Calculated properties

formula	symmetry	method	result
NaMnO₂ (sodium manganese(III) oxide)	I4₁/amd, No. 141	r²SCAN+U	maximum altermagnetic splitting ΔE_max 0.30 eV; average altermagnetic (AM) splitting of opposite-spin bands 0.079 eV
FeInO2F2	I41md	r2SCAN meta-GGA	maximum altermagnetic splitting ΔE_max 0.29 eV; average altermagnetic (AM) splitting of opposite-spin bands 0.072 eV; stabilization energy of the best altermagnetic state over the best non-altermagnetic state 50.4 meV per magnetic atom